Computed values

r2SCAN+rVV10 gives KCdSbCl6 (P312, No. 149) an energy above the hull (EAH) of 40 meV/atom, a cohesive energy of the solid of 2.89 eV/atom, a mass per unit volume of 3.01 g cm⁻³ and a ΔEf with SOC of -1.453 eV/atom. r2SCAN gives ScCu2Zn9 (I41/amd, No. 141) a ⟨V_Bader⟩(Sc) of 13.3 Å3, a ⟨V_Bader⟩(Cu) of 13.6 Å3 and a ⟨V_Bader⟩(Zn) of 14.6 Å3. r2SCAN with HSE06 band edges gives substitutional Li on the Zn site in ZnAlAsS (R3m, No. 160) (under the most favorable growth conditions for the defect) (remark: further charges may be stable) a defect formation energy of the 0 charge state for EF at the valence band edge of 1.06 eV and a defect formation energy of the -1 charge state for EF at the valence band edge of 1.41 eV. r2SCAN+rVV10 predicts that t-HfO2(001) on a tetragonal Si3Ge(110) [diamond structure (100)] substrate has an ideal work of separation of 0.86 J/m2, a shortest nearest-neighbor distance across the interface of 1.73 angstrom and an interface dipole of -0.47 eV. HSE06 gives Cs2PdF6 (Fm-3m, No. 225) an optical dielectric constant of 2.24, a refractive index of 1.50, an optical birefringence of 0.000, an electronic zero-frequency reflectivity R(0) of 0.039 and an optical polarizability of 12.8 Å³ per formula unit. r2SCAN+SOC gives KCuCl2 (R-3m) a SOC-induced valence-band spin splitting of 0.00 meV, a spin-splitting parameter α of the valence band of 0.00 eV Å, a spin splitting ΔCB of 0.00 meV and a linear spin-splitting coefficient of the conduction band of 0.00 eV Å. r2SCAN+rVV10 gives cubic AlSb(100) on a tetragonal InGaAs2(100) [zincblende (110)] substrate an ideal work of separation of 1.33 J/m2, a shortest nearest-neighbor distance across the interface of 2.39 angstrom and an interface dipole of 0.68 eV. r2SCAN predicts that Cs2MgU3O12 (R-3m, No. 166) has a Vzz(Cs) of 1.57 ×10²¹ V/m², an electric field gradient asymmetry η at the cesium nucleus of 0.00, an abs(CQ) for Cs of 0.130 MHz, a highest NQR transition frequency for Cs of 0.028 MHz, a Vzz(Mg) of 0.49 ×10²¹ V/m² and an electric field gradient asymmetry η at the magnesium nucleus of 0.00.